DFT results

Cu2ZnSnSe2S2 [C2]; r2SCAN, Reuss's bound at 300 K; Reuss bulk modulus at 300 K by r2SCAN: 67.1 GPa
Sr2RuH6 [Fm-3m]; r2SCAN, Reuss's bound at 300 K; Reuss bulk modulus at 300 K by r2SCAN: 46.8 GPa